Simulation summary

## C12H13NO4 [P-1]
r²SCAN+rVV10 results
conventional cell volume: 537.0 Å³
number of atoms in the cell: 60

## CaYCo2Ga [Imm2]
r2SCAN results
cell volume V (10 atoms): 183.1 Å³

## Ni4PtGe [P-6m2]
PBEsol results
unit-cell volume (Z = 1): 71.57 Å³

## Ru3P2 [P-3m1]
HSE06 results
unit cell volume (5 atoms): 67.32 Å³

## RbZnSbCl6 [P312]
r²SCAN+rVV10 results
volume of the conventional unit cell (9 atoms): 272.6 Å³
volume per atom: 30.29 Å³

## HfTa3C4 [Cmmm]
r²SCAN-L results
cell volume: 183.5 Å³
number of formula units Z: 2

## K4ZnAs2 [R-3m]
r2SCAN results
conventional cell volume (hexagonal axes): 765.0 Å³
number of atoms in the cell: 21

## FeIrRhGe [F-43m]
SevenNet-0 (machine-learned potential) results
unit cell volume (Z = 4): 224.8 Å³

## Fe4CoPt [P2/m]
SevenNet-l3i5 (machine-learned potential) results
cell volume (Z = 1): 73.96 Å³

## TlCuTe4 [P212121]
r²SCAN+rVV10 results
volume of the unit cell (24 atoms): 739.7 Å³

## CaHfIrAl [F-43m]
HSE03 results
volume of the conventional unit cell (Z = 4): 285.1 Å³

## CsRbWMo2Tc3Sb3Se3 [P21/m]
r²SCAN+rVV10 results
volume of the conventional unit cell: 730.0 Å³
number of atoms in the cell: 28

## UCu4In [F-43m]
PBE results
volume of the conventional unit cell (24 atoms): 393.6 Å³
volume per atom: 16.40 Å³

## Ca5Cl2Br8 [P4/n]
PBEsol results
unit cell volume: 795.4 Å³
number of formula units Z: 2

## monoclinic disilver carbonate
PET-OMAD-S (machine-learned potential) results
unit cell volume (12 atoms): 146.9 Å³
volume per atom: 12.24 Å³

## InGa2As3 [Cm]
r2SCAN results
conventional cell volume: 590.1 Å³
number of formula units Z: 4
volume per atom: 24.59 Å³

## (H3O)KSO4 [Pna21]
r²SCAN+rVV10 results
unit cell volume (40 atoms): 454.0 Å³
volume per atom: 11.35 Å³

## HfMnRhFe [F-43m]
PBEsol results
volume of the conventional unit cell (16 atoms): 224.8 Å³

## Ba2Au [Fm-3m]
OFR2 results
cell volume (12 atoms): 476.0 Å³

## RbTe [P-62m]
vdW-DF2 results
unit-cell volume: 611.3 Å³
number of atoms in the cell: 12

## Sc2Cl2IBr3 [P1]
HSE06+D3 results
volume of the conventional unit cell (8 atoms): 260.9 Å³

## LaNi5P3 [Cmcm]
r2SCAN results
unit-cell volume (36 atoms): 481.0 Å³

## Sc2NiAl [Pmm2]
HISS results
volume of the conventional unit cell (4 atoms): 71.36 Å³

## InGaSe3 [Cc]
r²SCAN+rVV10 results
cell volume V (Z = 4): 535.2 Å³

## In2Sc3N5 [C2/m]
PET-MAD-S 1.6 (machine-learned potential) results
unit cell volume: 236.3 Å³
number of formula units Z: 2
volume per atom: 11.82 Å³

## Ni3In2Se2 [R-3m]
PBEsol results
unit cell volume (hexagonal axes): 347.8 Å³
number of atoms in the cell: 21
volume per atom: 16.56 Å³

## In3GaAsP3 [Pm]
PET-OMAD-S+D3(BJ) (machine-learned potential) results
cell volume: 191.5 Å³
number of atoms in the cell: 8

## TlSbSeTe [R3m]
HSE06 results
unit cell volume (hexagonal axes, 12 atoms): 377.5 Å³

## Li5ClBr4 [I4/mmm]
PBE results
volume of the conventional unit cell: 403.9 Å³
number of atoms in the cell: 20

## Ta2MnFe [P4/mmm]
MACE-MPA-0 (machine-learned potential) results
unit cell volume: 57.07 Å³
number of formula units Z: 1

## Ga2PSb [P3m1]
PBE results
unit cell volume: 101.3 Å³
number of formula units Z: 1

## AgTaCl7 [P21/m]
r²SCAN+rVV10 results
unit cell volume (Z = 2): 498.1 Å³
volume per atom: 27.67 Å³